DFT results

Ca3WO6 (space group R-3), N on O's site, site 18f at 0.03 0.18 0.9, in the growth that favours it most by r²SCAN with HSE06 band edges => E_f(q = +2, E_F = E_VBM) -0.69 eV, E_f(q = +1, E_F = E_VBM) 0.95 eV, E_f(q = 0, E_F = E_VBM) 2.61 eV, E_f(q = -1, E_F = E_VBM) 4.54 eV
Fm-3m TaC(100) on Im-3m Li(100) by r²SCAN+rVV10 => work of separation per unit area 1.74 J/m^2, closest atomic contact across the interface 2.05 Å, ΔΦ (TaC relative to Li) 0.46 eV
Bi2InMgRb (space group I-4m2) by hybrid DFT (HSE06) => calculated E_g 0.00 eV
Zn3Pd8As2 (space group Cmmm) by DFT (r2SCAN) => Im ε_inter at ħω = 3 eV 12, Im ε_inter at ħω = 5 eV 5.6
Cd6S5Se (space group C222) by hybrid DFT (HSE06) => calculated E_g 2.00 eV
marcasite ferrous disulfide by DFT (r2SCAN) => hole Fröhlich parameter α_h 0.180, polaron binding energy for holes 9.6 meV, polaron-renormalised hole mass 0.86 m₀, ⟨ħω_LO⟩ 53 meV
FeCoNi3Pt3 (space group C2/m) by PBEsol+DMFT => largest paramagnetic-state d-shell local moment at long times 2.875 Bohr magnetons, largest unscreened (instantaneous) d-shell local moment 3.039 Bohr magnetons
CoLi4GeO6 (space group C2) by hybrid DFT (HSE06) => calculated E_g 2.86 eV
Tl2AcPuS4 (space group P2/m) by r²SCAN+rVV10 => effective mass of holes at 9° to the a-axis 5.4 m₀, b-axis hole mass m_h,b 6.7 m₀, effective mass of holes at 9° to the ab-plane normal 18 m₀
SrZrSi2O7 (space group C2), at 600 K by DFT (r2SCAN) => 50% quantile of the κ_L-weighted phonon frequency distribution 108 cm^-1, 90% quantile of the κ_L-weighted phonon frequency distribution 468 cm^-1
Al3CuCa4 (space group Pmm2) by DFT (r2SCAN) => nearest-neighbour bond length d(Cu–Al) 2.50 Å, shortest Al–Al distance 2.70 Å, nearest-neighbour bond length d(Ca–Cu) 3.01 Å, nearest-neighbour bond length d(Ca–Al) 3.10 Å
ZnAuSr2N (space group P21/m) by DFT (r2SCAN) => stiffness coefficient c11 72.6 GPa, stiffness coefficient c12 45.8 GPa, stiffness coefficient c13 38.0 GPa, stiffness coefficient c22 75.8 GPa, stiffness coefficient c23 37.1 GPa, stiffness coefficient c33 66.5 GPa